Calculations on CaPt$_2$GaAl (I-4m2) with r²SCAN yield an average QTAIM atomic volume of Ca of 13.5 Å3, an average QTAIM atomic volume of Pt of 29.8 Å3, an average QTAIM atomic volume of Ga of 14.2 Å3 and an average QTAIM atomic volume of Al of 6.9 Å3.
Calculations on BaV(BO$_3$)$_2$ (R-3) with HSE06 yield a computed min. direct gap of 2.92 eV.
Calculations on the P6$_3$/mcm pentatitanium trisilicide (10-10)/Pnma tin selenide (100) interface with r²SCAN+rVV10 (remark: this method failed a lab check: work of separation) yield a separation work of 2.29 J m-2.
With r²SCAN with HSE06 band edges, we obtain for an iridium monosilicide contact to N-terminated diamond(111) (remark: this method failed its lab check) an n-SBH of 1.33 eV and a p-SBH of 3.96 eV.
With r²SCAN with HSE06 band edges, we obtain for a vanadium atom occupying an In lattice site in ordered In$_{0.5}$Al$_{0.5}$P (I-42d) a number of unpaired electrons (q = +1) of 1, a number of unpaired electrons (q = 0) of 2 and a number of unpaired electrons (q = -1) of 3.
With PBEsol+DMFT, we obtain for Sr$_2$Fe$_2$OS$_2$H$_2$ (I4/mmm) a computed band-gap energy of 2.15 eV.
With r²SCAN, we obtain for Co$_2$VSe$_4$ (C2/m) a single-crystal elastic constant C11 of 131 GPa, a single-crystal elastic constant C12 of 59.6 GPa, a single-crystal elastic constant C13 of 47.0 GPa, a single-crystal elastic constant C22 of 167 GPa, a single-crystal elastic constant C23 of 65.4 GPa and a single-crystal elastic constant C33 of 174 GPa.
Calculations on a Mg antisite on the Ag site ($\mathrm{Mg_{Ag}}$) in AgMg$_2$InSe$_4$ (I-42m) with HSE06 yield a transition level ε(1+/0) measured from the VBM of 2.18 eV and a transition level ε(1+/0) measured down from the CBM of 0.04 eV.